Simulation summary

Al4NAs2Bi (I-4, tetragonal) by DFT (LDA) → lowest optical phonon at the zone centre (negative if imaginary) 86.52 cm⁻¹
BaSn (Cmcm, orthorhombic), n-type conduction by r2SCAN+SOC (remark: The undoped crystal's own electrons and holes change the coefficient by 10 μV/K or more up to 10²¹ per cm³ at 300 K, up to 10²¹ at 600 K and up to 10²¹ at 900 K, and the second set's often at heavier doping and lower temperature too. Those values hang on the overlap, and on giving electrons and holes the same relaxation time. r2SCAN can close a real gap. HSE06 gives these bands no gap) → Seebeck coefficient at 300 K (doping 1e+18 per cm³) -5 μV/K, Seebeck coefficient at 300 K (doping 1e+19 per cm³) -5 μV/K, Seebeck coefficient at 300 K (doping 1e+20 per cm³) -6 μV/K, Seebeck coefficient at 300 K (doping 1e+21 per cm³) -17 μV/K
(11-20) SrZn2 surface (P6/mmm, hexagonal), 11.1 Å film by r2SCAN+SOC → density of states within about 0.2 eV of the Fermi level 0.692 states/eV per atom
Y8GeAs3Se4 (R-3m, rhombohedral) by DFT (r2SCAN) → resistivity times mean free path along worst axis 22.3 ×10⁻¹⁶ Ω m²
ZrVGe (P4/nmm, tetragonal) by DFT (r2SCAN) → colour CIELAB (L*) 78, colour CIELAB (a*) 1, colour CIELAB (b*) 1, colour CIELAB (C*) 1
Cd2HgS3 (P63mc, hexagonal), neutral hydrogen interstitial (H_i), 36-atom cell, from the pure elements by r2SCAN+D3(BJ) → defect formation energy 1.4 eV
BaSi3O7 (Ama2), interstitial H by r2SCAN, against HSE06's band edges → defect's donor level, below the conduction-band bottom 2.19 eV, defect's acceptor level, above the valence-band top 4.46 eV, defect's deepest level, from the nearer band edge 2.19 eV, formation energy of interstitial H⁺ at the valence-band top, from H2 gas -2.46 eV
Cr2Se3 (P-1, triclinic) by DFT (r2SCAN) → states at the Fermi level 0.15 per eV per atom
(0001) Ba8Ti3Ta4O24 surface (P-3m1, trigonal) by DFT (r2SCAN) → surface energy 0.7 J/m²
WO3 (Cmcm, orthorhombic) by r2SCAN+SOC → undoped Seebeck coefficient (900 K) -592 μV/K
MgSi16O32 (P2/m, monoclinic) by DFT (r2SCAN) → energy of formation -2.9 eV per atom
r-BN (R3m, rhombohedral), -1.5% biaxial strain in the (0001) plane by r2SCAN+rVV10 → lattice constant a 2.465 Å, lattice constant c 9.669 Å, density 2.431 g/cm³, mean distance to the nearest neighbour 1.423 Å, shortest distance from B to its first shell of neighbours 1.423 Å, longest distance from B to its first shell of neighbours 1.423 Å [experiment: unstrained BN (rhombohedral, R3m): a = 2.507, c = 10 Å, density = 2.25 g/cm³]
Mg5TiZn6 (Cmmm, orthorhombic) by DFT (r2SCAN) → resistivity times mean free path along worst axis 19.2 ×10⁻¹⁶ Ω m²
YCl3 (C2/m, monoclinic) by r2SCAN+rVV10 and r2SCAN → hole Frohlich coupling 5.41, hole polaron binding 191 meV, mean longitudinal polar phonon 32 meV
Ba4Hf3ZrO12 (P4/mmm) by HSE06+BSE → binding energy of the lowest direct exciton 0.451 eV, energy of the lowest bright exciton 4.593 eV, refractive index at 589 nm with excitons 2.174
CaCuNiF6 (P42nm, tetragonal) by r2SCAN+U → calculated least direct gap 2.63 eV